Calculations on Li5Si2 (R-3m) with r²SCAN+rVV10 yield a magnetic moment per atom of 0.00 μ_B/atom.

With r²SCAN+rVV10, we obtain for Eu2I3Br (Pmc21) (remark: the magnetic order is undecided) a magnetic moment per atom of 2.33 μ_B/atom.